CdIn₂O₆Sn (space group No. 146) / DFT (LDA) / volume of the conventional unit cell (hexagonal axes, 30 atoms) 377.1 Å³ / volume per atom 12.57 Å³
CdTe₆Zn₅ (space group No. 156) / PW91 / volume of the conventional unit cell (12 atoms) 373.8 Å³
MoN₅Si₂Ta (space group No. 156) / DFT (r2SCAN) / volume of the conventional unit cell (9 atoms) 96.66 Å³
Ba5SrO2Se4 (space group C2/m) / BEEF-vdW / volume of the conventional unit cell 758.2 Å³ / number of formula units Z 2
Al₂Bi₃Ga (space group No. 44) / optB88-vdW / volume of the conventional unit cell (12 atoms) 403.1 Å³
Ca4ZnO5 (space group I4) / DFT (r2SCAN) / volume of the conventional unit cell 260.4 Å³ / number of formula units Z 2
AsCe₂N (space group No. 166) / DFT-PBEsol / volume of the conventional unit cell (hexagonal axes, Z = 3) 237.4 Å³ / volume per atom 19.79 Å³
AsTe₂Zr₂ (space group No. 166) / r2SCAN+D4 / volume of the conventional unit cell (hexagonal axes, 15 atoms) 397.5 Å³
Au₂GeS₄Zn (space group No. 31) / DFT-PBEsol / volume of the conventional unit cell 331.9 Å³ / number of atoms in the cell 16
GaV3O9 (space group Cc) / r2SCAN+U+rVV10 / volume of the conventional unit cell 2242 Å³ / number of atoms in the cell 156
cobalt (space group No. 225) / EAM (force field) / volume of the conventional unit cell (4 atoms) 44.69 Å³
BaBe₃O₄ (space group No. 190) / DFT (r2SCAN) / volume of the conventional unit cell (16 atoms) 173.1 Å³ / volume per atom 10.82 Å³
KNa₂Sb (space group No. 225) / DFT-PBEsol / volume of the conventional unit cell 454.0 Å³ / number of atoms in the cell 16
LaLuAg2O2 (space group Imma) / DFT (r2SCAN) / volume of the conventional unit cell 466.8 Å³ / number of atoms in the cell 24
Co₂ScSi₂Zr (space group No. 31) / DFT (r2SCAN) / volume of the conventional unit cell 176.8 Å³ / number of formula units Z 2
Cl₅DyTl₂ (space group No. 62) / r2SCAN+rVV10 / volume of the conventional unit cell (Z = 4) 861.4 Å³